DFT results

tetragonal RbGeBr2Cl (P4/mmm) was studied in r²SCAN+rVV10, where its field gradient Vzz (Cl) equals 13.6 ×10²¹ V/m², its field gradient's asymmetry (Cl) equals 0.00, its quadrupole coupling size (Cl) equals 26.8 MHz and its highest NQR line (Cl) equals 13.4 MHz. Within r2SCAN meta-GGA, VRuCoNi (Pmmm) (remark: doubtful) is found to have a density of 9.387 g/cm³, a mean distance to the nearest neighbour of 2.542 Å, a lattice constant a of 3.568 Å, a lattice constant b of 3.622 Å, a lattice constant c of 3.691 Å and a mean distance from the Ni site to its 12 nearest neighbours of 2.565 Å. Within HSE06 hybrid DFT, orthorhombic RbUWO6 (Imma) is found to have a calculated band gap of 2.48 eV. Within r²SCAN+rVV10, cubic MgHg3Te4 (P-43m) is found to have a shear modulus of 13.1 GPa, a Young's modulus of 35.6 GPa, a Poisson ratio of 0.36, a density of 6.86 g/cm³, a hydrostatic bulk modulus of 41.8 GPa and a universal anisotropy index of 1.2. Within r²SCAN+rVV10, trigonal BaMgCdAs2 (P3m1) is found to have a mean Bader basin volume (Ba) of 27.6 Å³, a mean Bader basin volume (Mg) of 7.3 Å³, a mean Bader basin volume (Cd) of 23.2 Å³ and a mean Bader basin volume (As) of 38.3 Å³. Within r2SCAN meta-GGA, trigonal Lu2ZrN3 (P-3m1) is found to have a resistivity from phonons at 300 K (in the basal plane) of 17.35 μΩ cm, a resistivity from phonons at 300 K (along c) of 37.51 μΩ cm, an electron-phonon coupling constant λ of 0.405 and an electrons' mean free path at 300 K of 8.915 nm. Within DFT (PBEsol), tetragonal NbCoSi (P4/nmm) is found to have a calculated band gap of 0.00 eV. Within r2SCAN meta-GGA, monoclinic Rh3Pt6Zn2Cd (C2/m) is found to have an energy of formation of -0.29 eV per atom.